Simulation summary

At the PBEsol level, anti-CdCl2-type cesium oxide (R-3m, rhombohedral) shows a lowest optical phonon at the zone centre (negative if imaginary) of 51.50 cm⁻¹. At the SevenNet-0 (machine-learned potential) level, TiNbMoRu (F-43m, cubic) shows a lowest optical phonon at the zone centre (negative if imaginary) of 84.35 cm⁻¹. According to PET-MAD-S 1.6 (machine-learned potential), ScCuSn (F-43m, cubic) has a lowest optical phonon at the zone centre (negative if imaginary) of 186.4 cm⁻¹. At the PBE level, ZrRu3C (Pm-3m, cubic) (at 4 GPa) shows a lowest optical phonon at the zone centre (negative if imaginary) of 158.2 cm⁻¹. Experimentally, unstrained C (diamond, Fd-3m) has a thermal conductivity of 2100 W/(m K) (typical value), a thermal conductivity of 2000 W/(m K) (293 K) and a thermal conductivity of 21 W/(cm K), or 2100 W/(m K). At the PBEsol level, C (carbon) (Fd-3m, cubic) (+0.8% uniaxial strain along [001]) shows a lowest optical phonon at the zone centre (negative if imaginary) of 1295 cm⁻¹, a mean lattice thermal conductivity at 300 K of 2283 W/(m K), a lattice thermal conductivity across the c axis at 300 K of 2286 W/(m K), a lattice thermal conductivity along the c axis at 300 K of 2278 W/(m K) and a mean lattice thermal conductivity at 300 K with a single isotope of each element of 3160 W/(m K). At the PET-OMat-S (machine-learned potential) level, MoGeSi (Fdd2, orthorhombic) shows a lowest optical phonon at the zone centre (negative if imaginary) of 121.0 cm⁻¹. At the LDA level, ordered MgSe0.8Te0.2 (I-4m2, tetragonal) shows a lowest optical phonon at the zone centre (negative if imaginary) of 42.32 cm⁻¹. According to PET-OMAD-S (machine-learned potential), α-zirconium (at 2 GPa) has a lowest optical phonon at the zone centre (negative if imaginary) of 62.78 cm⁻¹. At the PBEsol level, GaAl2NP2 (P3m1, trigonal) shows a lowest optical phonon at the zone centre (negative if imaginary) of 79.82 cm⁻¹. As measured, AlF3 (phase not stated) has a thermal conductivity of 0.31 W/(m K) (cross-plane, 0.194-0.544 um film on sapphire). According to PBEsol, rhombohedral aluminum fluoride (-1.5% biaxial strain in the (0001) plane) has a lowest optical phonon at the zone centre (negative if imaginary) of 118.0 cm⁻¹, a mean lattice thermal conductivity at 300 K of 18.34 W/(m K), a lattice thermal conductivity across the c axis at 300 K of 16.11 W/(m K), a lattice thermal conductivity along the c axis at 300 K of 22.80 W/(m K) and a mean lattice thermal conductivity at 300 K with a single isotope of each element of 18.34 W/(m K). At the PBEsol level, Cs2GeCl6 (cesium hexachlorogermanate) (Fm-3m, cubic) shows a lowest optical phonon at the zone centre (negative if imaginary) of 50.01 cm⁻¹. According to PET-OMAD-S (machine-learned potential), ordered Cd0.5Zn0.5S0.5Se0.5 (P3m1, trigonal) has a lowest optical phonon at the zone centre (negative if imaginary) of 34.29 cm⁻¹. At the MACE-MPA-0 (machine-learned potential) level, Ru2GeTi (P4/mmm) shows a lowest optical phonon at the zone centre (negative if imaginary) of 131.8 cm⁻¹. At the PBEsol level, Mg2Sb (Fm-3m, cubic) shows a lowest optical phonon at the zone centre (negative if imaginary) of 167.4 cm⁻¹. At the PBEsol level, B5P2As2Sb (Imm2, orthorhombic) shows a lowest optical phonon at the zone centre (negative if imaginary) of 110.1 cm⁻¹. At the PBEsol level, ScAlN2 (R-3m) shows a lowest optical phonon at the zone centre (negative if imaginary) of 217.1 cm⁻¹, a mean lattice thermal conductivity at 300 K of 26.11 W/(m K), a lattice thermal conductivity across the c axis at 300 K of 26.08 W/(m K), a lattice thermal conductivity along the c axis at 300 K of 26.18 W/(m K) and a mean lattice thermal conductivity at 300 K with a single isotope of each element of 26.12 W/(m K). At the PBE+D3 level, Cu2O (cuprous oxide) (Pn-3m, cubic) (+1.5% uniaxial strain along [001]) shows a lowest optical phonon at the zone centre (negative if imaginary) of 53.65 cm⁻¹. At the SevenNet-0+D3(BJ) (machine-learned potential) level, Sb2S3 (antimony trisulfide) (R-3m, rhombohedral) shows a lowest optical phonon at the zone centre (negative if imaginary) of 41.23 cm⁻¹. According to PBE, ferroelectric LiNbO3 (R3c) has a lowest optical phonon at the zone centre (negative if imaginary) of 136.3 cm⁻¹. According to PBEsol, TaRuN (P4/nmm, tetragonal) has a lowest optical phonon at the zone centre (negative if imaginary) of 73.23 cm⁻¹. At the SevenNet-l3i5 (machine-learned potential) level, CdSb2TiS6 (R3, rhombohedral) shows a lowest optical phonon at the zone centre (negative if imaginary) of 37.23 cm⁻¹. According to MACE-MPA-0 (machine-learned potential), Ti3MoAl2N2 (P3m1, trigonal) has a lowest optical phonon at the zone centre (negative if imaginary) of 92.79 cm⁻¹. According to PET-OMAD-S (machine-learned potential), MgAlSi (P4/nmm, tetragonal) has a lowest optical phonon at the zone centre (negative if imaginary) of 147.5 cm⁻¹. According to PET-OMat-S+D3(BJ) (machine-learned potential), LiCdP (F-43m) (on the lattice of LiZnP) has a lowest optical phonon at the zone centre (negative if imaginary) of 300.3 cm⁻¹. According to LDA, fluorite-type strontium fluoride (-1.6% biaxial strain in the (001) plane) has a lowest optical phonon at the zone centre (negative if imaginary) of 255.7 cm⁻¹. According to PBEsol, VCoSi (F-43m, cubic) has a lowest optical phonon at the zone centre (negative if imaginary) of 308.7 cm⁻¹. At the PBE level, TaVN2 (P-6m2, hexagonal) shows a lowest optical phonon at the zone centre (negative if imaginary) of 169.1 cm⁻¹. At the revPBE level, ScN (scandium nitride) (P63mc, hexagonal) (on the lattice of InN) shows a lowest optical phonon at the zone centre (negative if imaginary) of 167.3 cm⁻¹. According to WC, beta-Sn (I41/amd) (+2.4% biaxial strain in the (001) plane) has a lowest optical phonon at the zone centre (negative if imaginary) of 30.47 cm⁻¹. According to WC, SrSi2 (strontium disilicide) (P-3m1, trigonal) has a lowest optical phonon at the zone centre (negative if imaginary) of 155.0 cm⁻¹. At the PET-OMat-S (machine-learned potential) level, TaNbN (P3m1, trigonal) shows a lowest optical phonon at the zone centre (negative if imaginary) of 91.92 cm⁻¹. At the PBEsol level, TiAgIn2 (P3m1, trigonal) shows a lowest optical phonon at the zone centre (negative if imaginary) of 25.70 cm⁻¹.